Computed values

Within PBEsol+DMFT, Ta2W2Mo (I4mm) is found to have an electronic specific heat coefficient of 6.070 mJ/(mol K²).